Computed values

Formula; Space group; System; Functional; Remark; Result
scandium zirconium fluoride (ScZrF6); Fm-3m; -; r²SCAN; without LO-TO splitting; highest Γ-point phonon frequency 529 cm⁻¹
barium iron iridium arsenide (Ba2Fe3IrAs4); P4/nmm; -; r²SCAN+DMFT at 600 K with a fixed double counting, paramagnetic; -; "PM-state E_gap (DMFT) 0.0 eV; highest DMFT-calculated instantaneous local moment along the quantization axis 2.64 Bohr magnetons; largest long-lived local moment of the paramagnet along a single axis from dynamical mean-field theory 2.34 Bohr magnetons"
barium platinum arsenide (Ba2Pt8As); Amm2; -; r²SCAN; -; "mean Bader atomic volume of barium 22.2 Å^3; mean Bader atomic volume of platinum 19.8 Å^3; mean Bader atomic volume of arsenic 15.5 Å^3"
gold(III) phosphate; C2/c; (110) facet, top layer half a layer of Au, then 2 O; r²SCAN; -; change in distance of the outermost Au atoms from the slab midplane on relaxation -0.66 angstrom
AgLaOS(001)/ZnGa2O4(100) interface; -; -; r²SCAN+rVV10; -; "shortest nearest-neighbour distance across the interface 2.28 angstrom; interface dipole Δ -0.576 eV"
ZrTiRh4Zn2 intermetallic; P4/mmm; -; r²SCAN; -; "shortest Rh–Zn bond length 2.63 angstrom; shortest Ti–Rh bond length 2.63 angstrom; shortest Zr–Rh bond length 2.70 angstrom"
MgZnSe2; Pmc21; -; r²SCAN and r²SCAN+rVV10; signs depend on the cell's orientation; "r33^el -1.31 pm/V; r42^el 0.66 pm/V; r23^el 0.68 pm/V; r13^el 0.57 pm/V; r51^el 0.57 pm/V"
wurtz-stannite Cu2MgSiSe4; -; Al substitutional on Mg; r²SCAN with HSE06 band edges; -; "unpaired-electron count n_unp at a net charge of +1 0.00; unpaired-electron count n_unp at a net charge of 0 1; unpaired-electron count n_unp at a net charge of -1 0.00"
PrBi2O4I; P4/mmm; -; r²SCAN; without LO-TO splitting; highest Γ-point phonon frequency 510 cm⁻¹
full-Heusler Li2TlBi; -; -; r²SCAN; -; "conduction-band density-of-states effective mass 0.22 m₀; effective density of states in the conduction band at 300 K 2.6e+18 cm^-3; gap to the next-higher conduction band 0.54 eV; hole effective mass mp* 0.089 m₀; valence band DOS mass 0.19 m₀; effective DOS Nv (T = 300 K) 2e+18 cm^-3"
V2CuAl3 intermetallic; P63/mmc; -; r²SCAN; -; "E_coh 4.32 eV/atom; volumetric mass density 4.76 g/cm3"
vanadium tungsten selenide (VW4Se10); R3m; -; r²SCAN+rVV10; without LO-TO splitting; highest Γ-point phonon frequency 362 cm⁻¹
bismuth scandium iridium oxide (BiScIrO6); P321; -; r²SCAN+rVV10; -; total magnetic moment per atom 0.00 μ_B/atom
V3B2 on an AlGaAs2(001) substrate; -; -; r²SCAN with HSE06 band edges; this method failed its lab check; "n-type barrier height 0.65 eV; p-type barrier height 1.09 eV"
Ir2CuZn intermetallic; C2/m; -; r²SCAN; -; "C44 124 GPa; C55 89.8 GPa; C66 63.6 GPa; C15 14.8 GPa; C25 26.9 GPa; C35 -45.5 GPa"
CuZn7 intermetallic; P-6m2; -; r²SCAN; -; "shear modulus 60.2 GPa; tensile modulus 152 GPa; ν 0.26; volumetric mass density 7.98 g/cm3; B 105 GPa; elastic anisotropy index Aᵁ 0.20"
magnesium zinc fluoride (MgZnF4); Pnc2; -; r²SCAN; -; "energy above hull (E_hull) 6 meV atom⁻¹; E_coh 4.32 eV/atom; volumetric mass density 4.16 g/cm3"
Ta8Pt intermetallic; I4/mmm; -; r²SCAN; -; "smallest tantalum–tantalum separation d_min 2.83 angstrom; shortest Ta–Pt bond length 2.84 angstrom"
NaLiMnIBr3; P1; -; GGA-PBEsol; -; total magnetic moment per atom 0.71 μ_B/atom
rutile hafnia; P42/mnm; Al substitutional on Hf; r²SCAN with HSE06 band edges; -; "no-phonon line energy for electron trapping by the defect in charge state 0 4.72 eV; structural relaxation energy after a defect of charge 0 captures an electron 1.40 eV; average vibrational quantum for electron capture by a centre of charge 0 51 meV; lower limit of the Huang-Rhys parameter for electron capture at q = 0 27.6; classical electron capture barrier ΔEb (initial charge 0) 1.95 eV; free-to-bound emission peak (radiative electron capture, initial q = 0) 3.31 eV"
InAsSe; Pnma; -; r²SCAN+rVV10; -; "mean phonon frequency ⟨ω⟩ for In atoms 119 cm⁻¹; mean phonon frequency ⟨ω⟩ for As atoms 152 cm⁻¹; mean phonon frequency ⟨ω⟩ for Se atoms 140 cm⁻¹"
V8Co intermetallic; I4/mmm; (110) facet, 6.2 Å film; HSE06; -; calculated bandgap energy 0.00 eV
SrPdGeN; P4/nmm; -; r²SCAN; -; "ħω_p,a 3.7 eV; plasma frequency ωp along c 2.5 eV"
chromium cobalt arsenide (Cr3CoAs4); P2/m; -; r²SCAN; -; "C11 163 GPa; C12 71.2 GPa; C13 81.0 GPa; C22 184 GPa; C23 83.2 GPa; C33 180 GPa"